DFT results

CaGa$_2$LaZn$_2$ (space group #164) / r2SCAN meta-GGA / V$_{zz}$(Ga) 7.40 ×10²¹ V/m² / Ga quadrupolar asymmetry parameter η$_Q$ 0.00 / size of the Ga NMR quadrupolar coupling C$_Q$ 30.6 MHz / highest nuclear quadrupole resonance frequency of gallium 15.3 MHz
Ca$_6$ClNSn$_2$ (space group #225) / r2SCAN+rVV10 / V$_{zz}$(Cl) 0.00 ×10²¹ V/m²
HfRhTe$_4$ (space group #10) / r2SCAN+rVV10 / V$_{zz}$(Rh) 3.80 ×10²¹ V/m² / Rh quadrupolar asymmetry parameter η$_Q$ 0.18 / V$_{zz}$(Hf) -16.2 ×10²¹ V/m² / Hf quadrupolar asymmetry parameter η$_Q$ 0.01 / size of the Hf NMR quadrupolar coupling C$_Q$ 1318 MHz / highest nuclear quadrupole resonance frequency of hafnium 283 MHz
AcHOS (space group #156) / r2SCAN meta-GGA / V$_{zz}$(Ac) 46.4 ×10²¹ V/m² / Ac quadrupolar asymmetry parameter η$_Q$ 0.00 / V$_{zz}$(O) 12.0 ×10²¹ V/m² / O quadrupolar asymmetry parameter η$_Q$ 0.00 / size of the O NMR quadrupolar coupling C$_Q$ 7.43 MHz / highest nuclear quadrupole resonance frequency of oxygen 2.23 MHz
InMnY$_4$ (space group #12) / r2SCAN meta-GGA / V$_{zz}$(Mn) 0.92 ×10²¹ V/m² / Mn quadrupolar asymmetry parameter η$_Q$ 0.21 / size of the Mn NMR quadrupolar coupling C$_Q$ 7.31 MHz / highest nuclear quadrupole resonance frequency of manganese 2.17 MHz / V$_{zz}$(In) 2.85 ×10²¹ V/m² / In quadrupolar asymmetry parameter η$_Q$ 0.73
Y2IrSi (space group P21/m) / r2SCAN meta-GGA / V$_{zz}$(Si) 0.90 ×10²¹ V/m²
Ba$_3$O$_9$Rh$_2$Zr (space group #194) / r2SCAN meta-GGA / V$_{zz}$(Rh) 6.19 ×10²¹ V/m² / Rh quadrupolar asymmetry parameter η$_Q$ 0.00 / V$_{zz}$(Zr) 1.29 ×10²¹ V/m² / Zr quadrupolar asymmetry parameter η$_Q$ 0.00 / size of the Zr NMR quadrupolar coupling C$_Q$ 5.49 MHz / highest nuclear quadrupole resonance frequency of zirconium 1.65 MHz
Ca$_6$HN$_6$Tc$_2$ (space group #148) / r2SCAN meta-GGA / V$_{zz}$(H) -0.02 ×10²¹ V/m²
Pd$_2$SrZn$_9$ (space group #141) / r2SCAN meta-GGA / V$_{zz}$(Pd) 3.90 ×10²¹ V/m² / Pd quadrupolar asymmetry parameter η$_Q$ 0.89 / size of the Pd NMR quadrupolar coupling C$_Q$ 62.3 MHz / highest nuclear quadrupole resonance frequency of palladium 16.8 MHz
Bi$_2$GaGe$_2$Pt$_7$ (space group #139) / r2SCAN meta-GGA / V$_{zz}$(Ge) -9.14 ×10²¹ V/m² / Ge quadrupolar asymmetry parameter η$_Q$ 0.00 / size of the Ge NMR quadrupolar coupling C$_Q$ 43.3 MHz / highest nuclear quadrupole resonance frequency of germanium 7.22 MHz / V$_{zz}$(Bi) -6.24 ×10²¹ V/m² / Bi quadrupolar asymmetry parameter η$_Q$ 0.00
Co$_5$Cr (space group #12) / r2SCAN meta-GGA / V$_{zz}$(Cr) -0.64 ×10²¹ V/m² / Cr quadrupolar asymmetry parameter η$_Q$ 0.57 / size of the Cr NMR quadrupolar coupling C$_Q$ 2.33 MHz / highest nuclear quadrupole resonance frequency of chromium 1.23 MHz
AcFeHP (space group #129) / r2SCAN meta-GGA / V$_{zz}$(H) 0.07 ×10²¹ V/m² / H quadrupolar asymmetry parameter η$_Q$ 0.00 / size of the H NMR quadrupolar coupling C$_Q$ 0.0051 MHz / highest nuclear quadrupole resonance frequency of hydrogen 0.0038 MHz
K$_3$O$_7$ScSi$_2$ (space group #194) / r2SCAN meta-GGA / V$_{zz}$(Sc) -0.23 ×10²¹ V/m² / Sc quadrupolar asymmetry parameter η$_Q$ 0.00 / size of the Sc NMR quadrupolar coupling C$_Q$ 1.20 MHz / highest nuclear quadrupole resonance frequency of scandium 0.258 MHz / V$_{zz}$(Si) 2.61 ×10²¹ V/m² / Si quadrupolar asymmetry parameter η$_Q$ 0.00
AgBr$_6$KPu (space group #163) / r2SCAN+U / V$_{zz}$(Br) -12.3 ×10²¹ V/m² / Br quadrupolar asymmetry parameter η$_Q$ 0.77 / size of the Br NMR quadrupolar coupling C$_Q$ 91.8 MHz / highest nuclear quadrupole resonance frequency of bromine 50.2 MHz
permingeatite (Cu$_3$SbSe$_4$) / r2SCAN meta-GGA / V$_{zz}$(Sb) 0.44 ×10²¹ V/m² / Sb quadrupolar asymmetry parameter η$_Q$ 0.00 / size of the Sb NMR quadrupolar coupling C$_Q$ 5.75 MHz / highest nuclear quadrupole resonance frequency of antimony 1.73 MHz / V$_{zz}$(Se) 34.4 ×10²¹ V/m² / Se quadrupolar asymmetry parameter η$_Q$ 0.07
Sc$_5$Si$_2$Te$_2$ (space group #64) / r2SCAN meta-GGA / V$_{zz}$(Si) 2.57 ×10²¹ V/m² / Si quadrupolar asymmetry parameter η$_Q$ 0.18 / V$_{zz}$(Te) 3.56 ×10²¹ V/m² / Te quadrupolar asymmetry parameter η$_Q$ 0.95